DFT results

Calculations on ordered Cd0.2Zn0.8S0.2Te0.8 (Imm2, #44) with HSE12 yield a volume of the unit cell (20 atoms) of 560.9 Å³. With PET-OMAD-S (machine-learned potential), we obtain for MgCdF4 (Cmmm, #65) a conventional cell volume of 157.7 Å³, a number of formula units Z of 2 and a volume per atom of 13.14 Å³. Calculations on Zn3SSe2 (Cmc21, #36) with PBEsol yield a unit cell volume (Z = 4) of 510.0 Å³. With r2SCAN, we obtain for SrRhPdSnSb (P4/nmm) a conventional cell volume (Z = 2) of 226.7 Å³ and a volume per atom of 22.67 Å³. With PBE, we obtain for Au (gold) a unit cell volume (4 atoms) of 71.63 Å³. Calculations on Zn2W3O8 (P63mc, #186) with r2SCAN+U yield a unit cell volume (Z = 2) of 289.1 Å³. With HSE06, we obtain for BaLaO (P4/nmm, #129) a unit cell volume (Z = 2) of 241.8 Å³ and a volume per atom of 40.29 Å³. Calculations on VNbMo6 (Amm2, #38) with PBEsol yield a unit cell volume of 244.2 Å³ and a number of atoms in the cell of 16. With PBE, we obtain for Ta4C (Pm-3m, #221) a unit-cell volume of 81.12 Å³ and a number of formula units Z of 1. With LDA, we obtain for Be5Co (F-43m, #216) a conventional cell volume (24 atoms) of 184.3 Å³ and a volume per atom of 7.678 Å³. Calculations on Ba2AlGaSi2H2 (Cm, #8) with PET-OMAD-S (machine-learned potential) yield a unit-cell volume of 322.7 Å³ and a number of formula units Z of 2. Calculations on Hf5ZrFeSn2 (Amm2, #38) with HSE06 yield a volume of the unit cell (18 atoms) of 374.0 Å³. Calculations on MgNiP (P4/nmm, #129) with r2SCAN yield a volume of the conventional unit cell (Z = 2) of 83.85 Å³ and a volume per atom of 13.97 Å³. Calculations on Lu (lutetium) (P63/mmc, #194) with PBEsol yield a cell volume (2 atoms) of 55.05 Å³. Calculations on CuSeO4 (copper selenate) (Cmcm, #63) with PBEsol yield a cell volume V of 286.4 Å³, a number of atoms in the cell of 24 and a volume per atom of 11.93 Å³. With PBEsol, we obtain for TiAu3 (P4/mmm, #123) a volume of the conventional unit cell (4 atoms) of 66.51 Å³.